Calculated properties

compound & symmetry & functional & monolayer strain on release from the crystal [%] & basal spacing of the crystal [Å] & nearest atom-pair distance across the interlayer gap [Å] \\
\hline
barium aluminum chloride BaAl$_2$Cl$_8$ & P2/c & r2SCAN+rVV10 & 0.0 & 7.35 & 3.57 \\